formula  symmetry  method  result
Al₄SbAs₃  P4̄3m, No. 215  LAK  unit cell volume 202.0 Å³; number of formula units Z 1
K2AgInBr6  Fm-3m  PET-OMAD-S (machine-learned potential)  unit cell volume (40 atoms) 1267 Å³
AgTa₃  Cmmm, No. 65  r2SCAN meta-GGA  unit cell volume 142.0 Å³; number of atoms in the cell 8
Cd₆Se₃TeS₂  P2, No. 3  DFT (PBEsol)  unit cell volume 296.3 Å³; number of atoms in the cell 12